{"formula": "SrMnGe", "sg": "P4/nmm", "case": "+2% uniaxial strain along [001]", "xc": "DFT (PBEsol)", "lowest Γ-point phonon frequency excluding acoustic modes (imaginary reported as negative) [cm⁻¹]": 81.04}